DFT results

SrVSeO6 [P-31c] by HSE06 => computed minimum direct band gap 2.99 eV
B3 AlAs, Be–vacancy complex (Be_{Al}–v_{Al}) by HSE06 (remark: the host may rearrange around Be_Al–v_Al(0); Be_Al–v_Al can rearrange into a lower defect) => transition level (0/−2) above E_v 1.04 eV, transition level (0/−2) below E_c 1.06 eV
MgMn(SeO4)2 [I-4m2] by r2SCAN+U shifted to the HSE06 gap => ordinary refractive index at 589 nm 1.80, n (E ∥ c, λ = 589 nm) 1.92
Ni6Pd2Pt [P42/mnm] by r2SCAN => nickel 3d density of states at the Fermi energy per eV per nickel atom 0.94, palladium 4d density of states at the Fermi energy per eV per palladium atom 0.40, platinum 5d density of states at the Fermi energy per eV per platinum atom 0.49
MgSc2Br6 [C2/m], two-dimensional crystal, 3-layer stack by rVV10 => density of states within about 0.2 eV of the Fermi energy 0.682 states/eV per atom
RbPdIO6 [P312] by r2SCAN => energy above the convex hull 0.0 meV/atom, cohesive energy per atom 3.30 eV/atom, D_calc 4.66 g/cm3, formation enthalpy with spin-orbit coupling -0.718 eV/atom
Ca2Ni3CuSi2(10-11) [P3m1], outermost layer Ni, subsurface Cu by r2SCAN => vacuum work function 3.65 eV
α-quartz SiO2 [P3221], Mg on Si's site next to interstitial H by PBE0 (remark: Mg_Si–H_i(-3) is lower with its parts further apart; the host may rearrange around Mg_Si–H_i(-3); Mg_Si–H_i(-3) may not be converged) => transition level (−1/−3) above E_v 7.96 eV